First-principles data

Q: What does DFT (r2SCAN) give for Ca3Au14Bi (#156)?
A: The formation energy relative to the convex hull is 7 meV atom⁻¹, the cohesion energy is 3.57 eV per atom, the total DOS at the Fermi energy is 0.26 per eV per atom, the band value of the electronic specific heat coefficient is 11.0 mJ/(mol K²), the density is 14.05 g/cm3 and the E_form (SOC) is -0.432 eV per atom.

Task: estimate the DFT (r2SCAN) result for Ca6PtAu (#38).
Answer: formation energy relative to the convex hull 11 meV atom⁻¹, cohesion energy 3.26 eV per atom, total DOS at the Fermi energy 0.71 per eV per atom, band value of the electronic specific heat coefficient 13.36 mJ/(mol K²), density 4.12 g/cm3 and E_form (SOC) -0.558 eV per atom

Q: What does DFT (r2SCAN) give for Co4GeB (#62)?
A: The formation energy relative to the convex hull is 83 meV atom⁻¹, the cohesion energy is 4.88 eV per atom, the total DOS at the Fermi energy is 0.49 per eV per atom, the band value of the electronic specific heat coefficient is 6.96 mJ/(mol K²) and the density is 8.60 g/cm3.

Q: What does DFT (r2SCAN) give for Pd4Cu3In (I4/mmm)?
A: The formation energy relative to the convex hull is 0.0 meV atom⁻¹, the cohesion energy is 4.11 eV per atom, the total DOS at the Fermi energy is 0.26 per eV per atom, the band value of the electronic specific heat coefficient is 4.96 mJ/(mol K²) and the density is 10.68 g/cm3.

Task: estimate the DFT (r2SCAN) result for Fe2SbTe3 (Pm).
Answer: formation energy relative to the convex hull 96 meV atom⁻¹, cohesion energy 3.14 eV per atom, total DOS at the Fermi energy 0.10 per eV per atom, band value of the electronic specific heat coefficient 1.44 mJ/(mol K²), density 7.98 g/cm3 and E_form (SOC) -0.022 eV per atom

Q: What does r2SCAN+U give for SrCe3V4O16 (#115)?
A: The formation energy relative to the convex hull is 0.0 meV atom⁻¹, the total DOS at the Fermi energy is 0.56 per eV per atom, the band value of the electronic specific heat coefficient is 31.9 mJ/(mol K²) and the density is 4.60 g/cm3.

Task: estimate the DFT (r2SCAN) result for Pd3Al7 (#229).
Answer: formation energy relative to the convex hull 51 meV atom⁻¹, cohesion energy 4.30 eV per atom, total DOS at the Fermi energy 0.25 per eV per atom, band value of the electronic specific heat coefficient 5.8 mJ/(mol K²) and density 5.09 g/cm3

Task: estimate the DFT (r2SCAN) result for UNpNiOs (#216).
Answer: formation energy relative to the convex hull 0.0 meV atom⁻¹, cohesion energy 5.93 eV per atom, total DOS at the Fermi energy 0.66 per eV per atom, band value of the electronic specific heat coefficient 6.28 mJ/(mol K²), density 18.64 g/cm3 and E_form (SOC) -0.287 eV per atom

Q: What does r2SCAN+rVV10 give for La4P2TeSe (#10)?
A: The formation energy relative to the convex hull is 13 meV atom⁻¹, the cohesion energy is 5.66 eV per atom, the total DOS at the Fermi energy is 0.41 per eV per atom, the band value of the electronic specific heat coefficient is 7.84 mJ/(mol K²), the density is 5.85 g/cm3 and the E_form (SOC) is -2.006 eV per atom.

Q: What does DFT (r2SCAN) give for U3TiGe5 (P63/mcm)?
A: The formation energy relative to the convex hull is 0.0 meV atom⁻¹, the cohesion energy is 5.04 eV per atom, the total DOS at the Fermi energy is 0.88 per eV per atom, the band value of the electronic specific heat coefficient is 18.63 mJ/(mol K²), the density is 10.23 g/cm3 and the E_form (SOC) is -0.561 eV per atom.

Task: estimate the DFT (r2SCAN) result for V2FeAl (#139).
Answer: formation energy relative to the convex hull 59 meV atom⁻¹, cohesion energy 4.61 eV per atom, total DOS at the Fermi energy 0.61 per eV per atom, band value of the electronic specific heat coefficient 5.72 mJ/(mol K²) and density 5.81 g/cm3

Task: estimate the DFT (r2SCAN) result for CaNiZnGe2 (#119).
Answer: formation energy relative to the convex hull 18 meV atom⁻¹, cohesion energy 3.65 eV per atom, total DOS at the Fermi energy 0.40 per eV per atom, band value of the electronic specific heat coefficient 4.70 mJ/(mol K²) and density 5.93 g/cm3

Q: What does DFT (r2SCAN) give for YPt4Ge12 (#204)?
A: The formation energy relative to the convex hull is 57 meV atom⁻¹, the cohesion energy is 4.66 eV per atom, the total DOS at the Fermi energy is 0.52 per eV per atom, the band value of the electronic specific heat coefficient is 20.9 mJ/(mol K²), the density is 8.99 g/cm3 and the E_form (SOC) is -0.338 eV per atom.

Q: What does r2SCAN+rVV10 give for KEuHgSe3 (#63)?
A: The formation energy relative to the convex hull is 40 meV atom⁻¹, the cohesion energy is 3.29 eV per atom, the total DOS at the Fermi energy is 0.50 per eV per atom, the band value of the electronic specific heat coefficient is 7.02 mJ/(mol K²), the density is 6.03 g/cm3 and the E_form (SOC) is -1.279 eV per atom.

Q: What does DFT (r2SCAN) give for ScZrAu2 (#123)?
A: The formation energy relative to the convex hull is 43 meV atom⁻¹, the cohesion energy is 4.83 eV per atom, the total DOS at the Fermi energy is 0.64 per eV per atom, the band value of the electronic specific heat coefficient is 6.00 mJ/(mol K²), the density is 11.23 g/cm3 and the E_form (SOC) is -0.723 eV per atom.

Q: What does DFT (r2SCAN) give for YPtSi (P-6m2)?
A: The formation energy relative to the convex hull is 44 meV atom⁻¹, the cohesion energy is 6.07 eV per atom, the total DOS at the Fermi energy is 0.68 per eV per atom, the band value of the electronic specific heat coefficient is 4.80 mJ/(mol K²), the density is 8.66 g/cm3 and the E_form (SOC) is -1.246 eV per atom.